## cubic NaPF<sub>6</sub> (Fm-3m, cubic)
r²SCAN results
effective mass of electrons: 0.66 m0

## LaAuSe2 (Pnnm)
r²SCAN+D3(BJ) results
effective mass of electrons: 0.41 m0

## monoclinic GaBaLiAs<sub>2</sub> (C2/m, monoclinic)
r²SCAN results
effective mass of electrons: 0.33 m0

## rhombohedral AlZnAsSe (R3m, rhombohedral)
PBEsol results
effective mass of electrons: 0.11 m0